Calculated properties

tetragonal thorium scandium germanide ThScGe (I4/mmm) | r2SCAN meta-GGA (remark: the magnetic order is undecided) | net magnetic moment per formula unit: 0.64 μB
CoPt2Cu (P4/mmm) | WC (remark: other calculations of this phase find no net moment) | net magnetic moment: 2.62 μB/formula unit
D022 Ni3Ta | DFT (PBE) | net moment per formula unit: 0.00 μB
tetragonal zinc aluminum tin nitride ZnAl2SnN4 (I-4) | r2SCANh | magnetic moment: 0.00 μB/formula unit
orthorhombic intermetallic SrRhCu (Imma) | r2SCAN meta-GGA | net moment: 0.00 μB/formula unit
Cd2AsBr2 (P21/c) | r2SCAN+rVV10 | net moment: 0.00 μB/formula unit
tetragonal Zn12Mg3GeSe16 (I-4m2) | r2SCANh | total magnetic moment: 0.00 μB per formula unit
orthorhombic Ge4Se9 (Pca21) | r2SCAN+D4 | magnetic moment per formula unit: 0.00 μB